DFT results

DFT (r2SCAN) run on Sr6Ir5O15 in R32 finished: volume of the unit cell (hexagonal axes) = 1070 Å³, number of formula units Z = 3
hybrid DFT (HSE06) run on ZnCdSn2O6 in R3 finished: unit cell volume (hexagonal axes) = 354.7 Å³, number of formula units Z = 3, volume per atom = 11.82 Å³